DFT results

Crystal  Symmetry  System  Functional  Result
O₆Pb₂SbY  C2/c  (10-1) face  r2SCAN  surface energy 0.83 J/m2
BiNaRh  P4/nmm  -  r2SCAN  colour CIELAB (L*) 72; colour CIELAB (a*) 1; colour CIELAB (b*) 6; colour CIELAB (C*) 6